Crystal, Space group, Functional, Efficiency of one zone of a flat lens at a wavelength of 633 nm [%]
BiInTa2O8, "P2/c, no. 13", "Meep, on r²SCAN+rVV10 with the gap of HSE06", 41.6